Computed values

Q: What does r2SCAN meta-GGA give for an isolated Bi impurity in FeB-type HfSi (remark: it replaces Si)?
A: The heat of solution at saturation is 2.62 eV and the change of volume is 14.8 Å³ per solute atom.

Q: What does r2SCAN meta-GGA give for an isolated Sn impurity in L21 Cu₂MnAl (remark: it replaces Al)?
A: The heat of solution at saturation is 0.43 eV and the change of volume is 8.0 Å³ per solute atom.

Task: estimate the r2SCAN meta-GGA result for an isolated Si impurity in Hf₂PdSb₃ in P4̄m2 (remark: it replaces Pd).
Answer: heat of solution at saturation -0.46 eV and change of volume -2.6 Å³ per solute atom

Q: What does r2SCAN meta-GGA give for an isolated Ge impurity in Ru₇IrO₁₆ in Immm (remark: it replaces Ru)?
A: The heat of solution at saturation is 0.32 eV and the change of volume is -2.7 Å³ per solute atom.

Task: estimate the r2SCAN meta-GGA result for an isolated S impurity in tetragonal Fe₂B in I4/mcm (remark: it replaces B).
Answer: heat of solution at saturation 2.03 eV and change of volume 5.7 Å³ per solute atom

Task: estimate the r2SCAN meta-GGA result for a dilute Co solute in Nb5N6 in P63/mcm (remark: it replaces Nb).
Answer: heat of solution at saturation -0.03 eV, change of volume -2.0 Å³ per solute atom and solute moment 1.9 μB

Task: estimate the r2SCAN meta-GGA result for an isolated Mo impurity in W₂C in Pbcn (remark: it replaces W).
Answer: heat of solution at saturation -0.22 eV and change of volume 0.0 Å³ per solute atom

Task: estimate the r2SCAN meta-GGA result for dilute B substituting for Si (B_Si) in FeSi-type MnSi.
Answer: heat of solution at saturation 1.68 eV, change of volume -4.4 Å³ per solute atom and solute moment -0.2 μB